Computed values

| crystal | symmetry | functional | magnetic hardness parameter | theoretical maximum energy product [kJ/m³] | spin magnetization [T] |
|---|---|---|---|---|---|
| Co3Zr2Sc | No. 123 | r2SCAN with spin–orbit coupling | 1.20 | 14 | 0.26 |
| BiPd8Fe2 | No. 12 | r2SCAN with spin–orbit coupling | 0.98 | 65 | 0.57 |